Mg<sub>6</sub>CdO<sub>7</sub> (space group I4/mmm), cell parameters taken from Mg<sub>6</sub>ZnO<sub>7</sub>; r2SCAN; mean distance to the nearest neighbour: 2.038 Å; mean distance from the Cd site to its 6 nearest neighbours: 2.174 Å
Mg<sub>4</sub>ScSe<sub>5</sub>(1 0 0) surface (space group I4/mmm), 3.8 Å slab; r2SCAN; mean distance to the nearest neighbour: 2.526 Å; distance between the film's outermost nuclei: 2.434 Å; shortest distance between two atoms: 2.512 Å
LaY3Hf4O14 (space group R-3m), -1.5% biaxial strain in the (0001) plane, other dimensions held; HSE06; mean distance to the nearest neighbour: 2.096 Å; shortest distance from Y to its first shell of neighbours: 2.213 Å; longest distance from Y to its first shell of neighbours: 2.500 Å
GaPbIO<sub>6</sub>(11-20) surface (space group P312), 7.8 Å slab; HSE06; mean distance to the nearest neighbour: 1.879 Å; distance between the film's outermost nuclei: 7.513 Å; shortest distance between two atoms: 1.772 Å
ScCu<sub>7</sub>O<sub>12</sub> (space group Im-3), cell parameters taken from YCu<sub>7</sub>O<sub>12</sub>; r2SCAN; mean distance to the nearest neighbour: 1.919 Å; mean distance from the Sc site to its 12 nearest neighbours: 2.506 Å
Ca<sub>4</sub>AsTe<sub>2</sub>Cl (space group I4/mmm), cell parameters taken from Ca<sub>4</sub>SbTe<sub>2</sub>Cl; r2SCAN; mean distance to the nearest neighbour: 3.032 Å; mean distance from the As site to its 6 nearest neighbours: 3.039 Å
Pt<sub>2</sub>In<sub>3</sub>, (0001)-oriented slab, ~11 Å thick, outermost In replaced by Zn; PBEsol; mean distance to the nearest neighbour: 2.652 Å; height between the outermost atoms: 8.785 Å; distance from a replaced site to the nearest atom of the rest of the film: 2.588 Å
ZnGa<sub>2</sub>GeO<sub>6</sub> (space group R3), cell parameters taken from ZnIn<sub>2</sub>GeO<sub>6</sub>; PBEsol; mean distance to the nearest neighbour: 1.981 Å; mean distance from the Ga site to its 6 nearest neighbours: 2.094 Å
Al<sub>7</sub>As<sub>3</sub>Bi<sub>4</sub> (space group R3m), cell parameters taken from Al<sub>7</sub>As<sub>3</sub>Sb<sub>4</sub>; r2SCAN; mean distance to the nearest neighbour: 2.544 Å; mean distance from the Bi site to its 4 nearest neighbours: 2.650 Å
Ti3Ga (space group P63/mmc), on the lattice of Ti3Sn; r2SCAN; mean distance to the nearest neighbour: 2.879 Å; mean distance from the Ga site to its 12 nearest neighbours: 2.921 Å
CsGeO<sub>6</sub>Br (space group P312), cell parameters taken from CsGeO<sub>6</sub>I; r2SCAN (remark: doubtful: two programs disagree under PBEsol); mean distance to the nearest neighbour: 1.981 Å; mean distance from the Br site to its 6 nearest neighbours: 1.830 Å
Pb<sub>2</sub>SnNb<sub>3</sub>O<sub>9</sub> (space group Cmmm), strained +2.25% in shear between [100] and [001]; r2SCAN; mean distance to the nearest neighbour: 2.188 Å; shortest distance from Sn to its first shell of neighbours: 2.845 Å; longest distance from Sn to its first shell of neighbours: 2.889 Å